Computed values

At the MACE-MPA-0 (machine-learned potential) level, ZnTa2O6 (Imm2) shows a unit-cell volume (Z = 2) of 224.4 Å³. According to r2SCAN meta-GGA, intermetallic Sc3Ni2IrSn3 (P-62m) has a unit-cell volume (9 atoms) of 164.2 Å³. At the AM05 level, the lanthanum gallium germanide La2Ga3Ge (Pmm2) shows a unit-cell volume of 136.2 Å³ and a number of formula units Z of 1. At the r2SCAN meta-GGA level, the yttrium scandium aluminum nitride YSc2AlN4 (Pmmm) shows a unit-cell volume of 92.31 Å³ and a number of atoms in the cell of 8.